optPBE-vdW run on BaRhSO6 (space group P312, no. 149) finished: cell volume V (Z = 1) = 123.6 Å³, volume per atom = 13.73 Å³